Computed values

formula & space group & method & result \\
\hline
Cl5N2Sr4 & Immm, No. 71 & r²SCAN+rVV10 & ΔE to next VB (same spin) 0.61 eV \\
K2FeMo2O8·2H2O & P-1 & r²SCAN+U & ΔE to next VB (same spin) 2.26 eV; absolute VBM↑–VBM↓ separation 1.24 eV \\
NpRb3Se6Y2 & C2/m, No. 12 & r²SCAN+rVV10 & ΔE to next VB (same spin) 0.01 eV \\
F8Hg2Os & P-1, No. 2 & r2SCAN & ΔE to next VB (same spin) 0.57 eV \\